First-principles data

r2SCAN+U predicts that LiPbCeBr$_6$ (P$\bar{3}$1c) has an energy separation between the spin-up and spin-down valence band maxima of 0.86 eV and an E$_{CBM}$(opposite spin) − E$_{CBM}$ of 0.78 eV. r²SCAN gives Zr$_6$O$_2$N (Pnnm) a crystal density of 6.84 g/cm^3, an E$_{hull}$ (compound itself excluded from the hull) of 20 meV atom⁻¹, an E$_{coh}$ of 6.72 eV atom⁻¹ and a Fermi-level density of states of 0.50 per eV per atom. r²SCAN gives La2Pd4Ga3Sb (P-4m2) an average Bader charge of La of 1.62 e, an average Bader charge of Pd of -0.90 e, an average Bader charge of Ga of 0.16 e and an average Bader charge of Sb of -0.12 e. GGA-PBEsol gives SrAgZn (Imm2) (remark: without LO-TO splitting) an ω$_{max}$(Γ) of 146 cm^-1. r2SCAN with HSE06 band edges gives interstitial Mg in Mg2VN3 (Cmc21) (remark: further charges may be stable) an unpaired-spin count for q = +2 of 0.00 and an unpaired-spin count for q = +1 of 1. r2SCAN+rVV10 with HSE06 band edges predicts that the trigonal MgBr$_2$(0001)/monoclinic Cu$_2$SiSe$_3$(010) interface has a ΔE$_v$ (MgBr$_2$ relative to Cu$_2$SiSe$_3$) of -2.32 eV and a ΔE$_c$ (MgBr$_2$ relative to Cu$_2$SiSe$_3$) of 1.73 eV. r²SCAN predicts that HoPtSn (P-62m) has an upper limit of the phonon spectrum of 187 cm^-1, an average phonon wavenumber of 110 cm^-1, a Debye temperature Θ$_D$ based on the mean phonon frequency ⟨ω⟩ of 211 K, a maximum phonon gap of 0 cm^-1, a zero-point energy of 20.5 meV atom⁻¹ and a c$_V$(298 K) of 0.152 J/g·K. r2SCAN with HSE06 band edges predicts that a C-on-Al antisite defect ($\mathrm{C_{Al}}$) in T2-MgAl$_2$C$_2$ (P$\bar{3}$m1) (at the chemical potential limit most favorable to the defect) has a formation energy (E$_F$ = E$_g$/2) of 3.95 eV.